Computed values

tetragonal TiMnGa$_2$ in P4/mmm | DFT-r2SCAN | mean Bader basin volume (Ti) 11.1 Å³ | mean Bader basin volume (Mn) 14.0 Å³ | mean Bader basin volume (Ga) 17.3 Å³
cubic Li$_2$Mg$_2$P$_3$O$_9$N in P2$_1$3, O monovacancy, 12b site (0.01, 0.89, 0.21), in equilibrium with the compound's decomposition products | r²SCAN with HSE06 band edges (remark: further charges may be stable) | formation energy with Fermi level in mid gap 1.51 eV
Y4Ru3Cu in P4/mmm | DFT-r2SCAN | plasma frequency 4.37 eV | rms Fermi velocity 5.69 ×10⁵ m/s | resistivity times mean free path 15.7 ×10⁻¹⁶ Ω m² | lowest plasma frequency 4.14 eV | highest plasma frequency 4.81 eV | resistivity times mean free path along best axis 14.1 ×10⁻¹⁶ Ω m²
orthorhombic TlMnZrS$_3$ in Cmcm | DFT-r2SCAN | electrons per atom (filled shells, S 3p) 4.7 | band centre from the Fermi level (filled shells, S 3p) -4.25 eV
orthorhombic LiTiMoO$_4$ in Cmcm | DFT-HSE06 | calculated least direct gap 3.01 eV
monoclinic Mn$_3$O(SeO$_3$)$_3$ in C2/m | r²SCAN+U | elastic constant (C46) -5.7 GPa
monoclinic C$_{13}$H$_{10}$Cl$_2$N$_2$O in C2/c | r²SCAN+rVV10 | nearest neighbours (H–N) 1.02 Å | nearest neighbours (C–H) 1.08 Å | nearest neighbours (C–O) 1.24 Å | nearest neighbours (C–C) 1.39 Å | nearest neighbours (C–Cl) 1.74 Å
PbZr0.5Sn0.5O3/YScO3 on KTaO3(001) | a dielectric-dependent hybrid + spin-orbit coupling | hole barrier from the first layer into the second 0.511 eV | calculated first layer's gap 3.10 eV | calculated second layer's gap 6.53 eV